Calculated properties

post-perovskite CaPtO3 (110) covered by cubic lanthanum hafnate (110) | r2SCAN+rVV10 with HSE06 band edges | hole barrier from La2Hf2O7 into CaPtO3: -0.73 eV | electron barrier from CaPtO3 into La2Hf2O7: 2.07 eV
AcCr3B4O12 (space group R32) | r2SCAN+U | magnetization: 0.17 T
wurtzite ZnO (space group P63mc), Cu on Zn's site | HSE | zero-phonon line (ZPL) for electron capture at q = +1: 2.34 eV | lattice relaxation energy for electron capture by the +1 charge state: 0.66 eV | ⟨ħω⟩ (e⁻ capture, initial q = +1): 67 meV | lower limit of the Huang-Rhys parameter for electron capture at q = +1: 9.8 | classical NMP barrier (e⁻ capture, initial charge state +1): 1.06 eV | E_em (radiative e⁻ capture, initial charge +1): 1.68 eV
WIrZn (space group P4/nmm) | r²SCAN | V_zz at the W nucleus: -3.34 ×10²¹ V/m² | EFG asymmetry (W): 0.00 | V_zz at the Zn nucleus: 1.65 ×10²¹ V/m² | EFG asymmetry (Zn): 0.00 | magnitude of the Zn quadrupole coupling constant: 4.88 MHz | frequency of the uppermost Zn NQR line: 1.46 MHz
Ba2Ga2Ge2As (space group C2/m) | r²SCAN | imaginary dielectric function ε_2 (interband only) at 0.5 eV: 15 | imaginary dielectric function ε_2 (interband only) at 0.75 eV: 16 | imaginary dielectric function ε_2 (interband only) at 1 eV: 21 | imaginary dielectric function ε_2 (interband only) at 1.25 eV: 20 | imaginary dielectric function ε_2 (interband only) at 1.5 eV: 21 | imaginary dielectric function ε_2 (interband only) at 2 eV: 14
osbornite (TiN) | WC | density of states within about 0.4 eV of the Fermi energy: 0.419 states/eV per atom
VAgTl2Br6 (space group P-1) | r2SCAN+U+rVV10 | effective mass of holes at 18° to the a-axis: 3.3 m_e | effective mass of holes at 17° to the ac-plane normal: 6.2 m_e | hole effective mass along a direction 23° from [101]: 9.5 m_e
Bi4Ni4Hf3 (space group I-42m), O replacing Bi (O_{Bi}), 4c site at fractional coordinates (0, 0.5, 0), growth optimized for forming this defect | r2SCAN with HSE06 band edges (remark: further charges may be stable) | formation energy for E_F in the middle of the band gap: 5.39 eV